First-principles data

CsCl-type LaAg | r2SCAN meta-GGA | unit cell volume (Z = 1) 55.58 Å³
GeSi3 (P3m1, trigonal) | MACE-MPA-0 (machine-learned potential) | unit cell volume 84.78 Å³ | number of formula units Z 1